GGA-PBEsol gives ScTlSe2 in P63/mmc (on the lattice of YTlSe2) a calculated energy band gap of 0.6 eV. HSE gives K3Mg2NiF9 in #164 a calculated energy band gap of 6.6 eV. r²SCAN predicts that ErCuSi in P63/mmc has an Er 5d PDOS at E_F (states/eV/Er atom) of 0.66, a Cu 3d PDOS at E_F (states/eV/Cu atom) of 0.078 and a Si 3p PDOS at E_F (states/eV/Si atom) of 0.16. r²SCAN gives Ba2Pt4AuSn3 in #115 an interband ε_2 at 0.5 eV of 62, an interband ε_2 at 0.75 eV of 41, an interband ε_2 at 1 eV of 29, an interband ε_2 at 1.25 eV of 20, an interband ε_2 at 1.5 eV of 17 and an interband ε_2 at 2 eV of 14. r2SCAN+rVV10 gives CsNaThTe3 in #11 a Na–Te nearest-neighbor distance of 3.01 angstrom, a Th–Te nearest-neighbor distance of 3.06 angstrom and a Cs–Te nearest-neighbor distance of 3.83 angstrom. r2SCAN+U predicts that CsK2YbCr2O8 in Cm has a net magnetic moment μ of 0.1 μB/atom. HSE gives ZrPd3Au2 in #65 (biaxially strained by +1% in the (001) plane) a calculated energy band gap of 0.0 eV. HSE06 + spin-orbit coupling gives hole transport in C3H8CaNO7P in #4 (remark: The holes are so heavy that they may hop rather than move in bands, which the calculation assumes) a S (300 K, doping 1e+18 cm⁻³) of 752 μV K⁻¹, a S (300 K, doping 1e+19 cm⁻³) of 553 μV K⁻¹, a S (300 K, doping 1e+20 cm⁻³) of 354 μV K⁻¹ and a S (300 K, doping 1e+21 cm⁻³) of 155 μV K⁻¹. r2SCAN+rVV10 gives Cs2Sn(NH2)6 in #147 a N 2p PDOS per atom integrated over occupied states of 4.4, a normalized first moment of the occupied N 2p projected density of states about the VBM of -3.01 eV, a H 1s PDOS per atom integrated over occupied states of 0.4 and a normalized first moment of the occupied H 1s projected density of states about the VBM of -5.81 eV. r2SCAN with HSE06 band edges predicts that ordered Mg0.5Zn0.5O in #166 has a p-type pinning energy E_pin(p) − E_VBM of 0.54 eV and an n-type Fermi-level limit below the conduction band edge of 0.58 eV. r2SCAN+rVV10 gives Y4Sb2PTe in #10 an E_f of -1.6 eV per atom. r2SCAN+rVV10 predicts that ZrGe(110) (Pnma)/NdPt2(110) (Fd-3m), fit 4 has a work of separation W_sep of 2.73 J m-2, a shortest interfacial contact distance of 2.41 angstrom and a work function of the film minus that of the substrate of 0.158 eV. r2SCAN+rVV10 predicts that Gd3YO6 in Ia-3 has an E_f of -3.8 eV per atom. r²SCAN predicts that SrRhPtGa2 in #129 (remark: metallic, and in good metals electrons carry most of the heat) has a K/G of 3.08, a P-wave velocity V_P of 4.11 km s⁻¹, a sound velocity v_T (shear mode) of 1.96 km s⁻¹, a mean sound velocity v_m of 2.20 km s⁻¹, a Debye temperature of 244 K and a κ_L,min of 0.62 W m⁻¹ K⁻¹. r2SCAN+rVV10 with HSE06 band edges predicts that SrNb4O6(001) (P4/mmm) on TiS3(001) (P21/m) (remark: this method failed a lab check: a barrier's change between two metals on one substrate) has an electron Schottky barrier of 0.23 eV and a hole Schottky barrier of 0.86 eV. SevenNet-l3i5 (machine-learned potential) predicts that KInCl3 in #148 has an incompressibility of 15 GPa.